First-principles data

According to vdW-DF2, NaCdI<sub>3</sub> (C2/m, #12) has a calculated E<sub>g</sub> of 1.57 eV. According to r2SCAN with spin–orbit coupling, n-type conduction in Hg<sub>2</sub>Cd<sub>2</sub>ZnTe<sub>5</sub> (I-4m2, #119) (remark: The undoped crystal's own electrons and holes change the coefficient by 10 μV/K or more up to 10¹⁸ per cm³ at 600 K and up to 10¹⁸ at 900 K, and the second set's often at heavier doping and lower temperature too. Those values hang on the gap, and on giving electrons and holes the same relaxation time. r2SCAN usually makes a gap too narrow. HSE06 gives these bands a gap of 0.60 eV) has a S at carrier concentration 1e+18 cm⁻³ and T = 600 K of -190 uV/K and a S at carrier concentration 1e+19 cm⁻³ and T = 600 K of -85 uV/K. At the HSE06 level, C<sub>13</sub>H<sub>10</sub>Br<sub>2</sub>N<sub>2</sub>O (P2<sub>1</sub>2<sub>1</sub>2, #18) shows a calculated direct band gap of 4.68 eV and a calculated E<sub>g</sub>^SOC of 4.52 eV. According to HSE06, Au<sub>3</sub>InTiTe<sub>4</sub> (P-43m, #215) has a calculated E<sub>g</sub> of 1.62 eV. According to r2SCAN, Ce<sub>4</sub>N<sub>2</sub>Se<sub>3</sub> (C2/c, #15) (at 300 K) has a percentage ratio of third-order to harmonic forces under classical thermal sampling of 15, a percentage of the inverse lifetime of heat-carrying phonons due to four-phonon collisions of 9 and a tunnelling contribution as a percentage of thermal conductivity of 7. According to PBEsol, CaCu<sub>2</sub>Al (P6<sub>3</sub>/mmc, #194) has a calculated E<sub>g</sub> of 0.00 eV. According to r2SCAN, Mn<sub>3</sub>C<sub>2</sub> (Pnma, #62) (remark: metallic, and in good metals electrons carry most of the heat) has a K/G of 1.31, a speed of sound (longitudinal) of 7.24 km/s, a transverse elastic wave velocity v<sub>t</sub> of 4.45 km/s, a v<sub>m</sub> of 4.91 km/s, a Debye temperature θ<sub>D</sub> of 699 K and a minimum lattice thermal conductivity κ<sub>min</sub> of 2.1 W/(m·K). According to r2SCAN+D3(BJ), In<sub>2</sub>Br<sub>5</sub>Cl (P1, #1) has a mean atomic volume of 30.6 Å^3/atom. According to HSE06, KPbBi (Imm2, #44) has a calculated E<sub>g</sub>^SOC of 0.00 eV. At the HISS level, the (100) surface of Au2In2Bi (Cmc21) (8.6 Å film) shows a mean density of states in a window of roughly ±0.2 eV centred on E<sub>F</sub> of 0.266 states/eV per atom. According to r2SCAN, Ta<sub>2</sub>GeC (P6<sub>3</sub>/mmc, #194) has a ρλ figure of merit along the worst transport axis of 16.7 ×10⁻¹⁶ Ω m². According to r2SCAN, Ti<sub>2</sub>Ni<sub>2</sub>AlSb (I-42d, #122) has a Sb-site V<sub>zz</sub> of 2.48 ×10²¹ V/m², a η of the EFG at Sb of 0.00, a modulus of the antimony nuclear quadrupole coupling e²Qq/h of 32.5 MHz and a maximum antimony nuclear quadrupole resonance (NQR) frequency of 9.75 MHz.